1. NbZn2Ga (111) (P4_2/mmc, no. 131): r²SCAN work function 4.2 eV
2. K5ScO4 (Pmmn, no. 59), at a temperature of 300 K: r²SCAN frequency below which heat is carried in 100 nm grains (50%) 52 cm-1, frequency below which heat is carried in 100 nm grains (90%) 156 cm-1
3. La2RhIr (P2_1/m, no. 11): r²SCAN absorption of a small sphere in water (400 to 700 nm) 12 μm²/μm³, absorption of a small sphere in water (700 to 1350 nm) 3.3 μm²/μm³
4. C14H15N5O (P-1, no. 2): r2SCAN+rVV10 hole mass (at 4° from b) 0.65 m_e, hole mass (at 5° from the normal to the bc plane) 13 m_e, hole mass (at 5° from c) 42 m_e
5. La6RuAu2 (P2_1/c, no. 14): r²SCAN electrons per atom (filled shells, La 5d) 2.2, band centre from the Fermi level (filled shells, La 5d) -1.50 eV, electrons per atom (filled shells, La 4f) 0.1, band centre from the Fermi level (filled shells, La 4f) -1.69 eV, electrons per atom (filled shells, Ru 4d) 7.4, band centre from the Fermi level (filled shells, Ru 4d) -2.46 eV
6. SrSnO3 (strontium stannate) (Cmcm, no. 63), neodymium dopant on a strontium site, growth conditions most conducive to defect formation: r2SCAN with HSE06 band edges formation energy with Fermi level in mid gap -0.67 eV
7. HfTi (Pm-3m), (310) surface: PBEsol surface energy 1.8 J/m²
8. Pd2Pt4Sn (P1, no. 1), recoil-free γ-ray resonance absorption by tin-119: r²SCAN mean isomer shift against CaSnO3 or SnO2 1.21 mm/s
9. Ca2Au15In2 (R-3m, no. 166): r²SCAN nearest neighbours (Au–Au) 2.74 Å, nearest neighbours (In–In) 2.87 Å, nearest neighbours (Ca–Au) 3.26 Å
10. Cr2Cu4Al5In3 (C2, no. 5): PBEsol magnetic moment 0.4 μB per atom
11. Cs3RbAu4 (Pm-3m, no. 221): r²SCAN volume 47 Å³ per atom
12. V2IrC (P6_3/mmc, no. 194): r²SCAN elastic constant (C11) 507 GPa, elastic constant (C12) 176 GPa, elastic constant (C13) 175 GPa, elastic constant (C33) 576 GPa, elastic constant (C44) 142 GPa
13. Na2TaNbTe4 (P-6m2, no. 187): r2SCAN+rVV10 volume 25 Å³ per atom
14. natroxalate (sodium oxalate), conduction-band electrons: HSE06 + spin-orbit coupling Seebeck coefficient at 300 K (doping 1e+18 per cm³) -619 μV/K, Seebeck coefficient at 300 K (doping 1e+19 per cm³) -422 μV/K, Seebeck coefficient at 300 K (doping 1e+20 per cm³) -230 μV/K, Seebeck coefficient at 300 K (doping 1e+21 per cm³) -74 μV/K
15. K2Cd(O2)(SeO4)2 (P-1): r2SCAN shifted to the HSE06 gap refractive index at 589 nm (at 37° from c) 1.61, refractive index at 589 nm (at 58° from a) 1.62, refractive index at 589 nm (at 36° from a) 1.67
16. RbHgInI4 (C2/m, no. 12): r2SCAN+rVV10 computed least direct gap with spin-orbit coupling 1.76 eV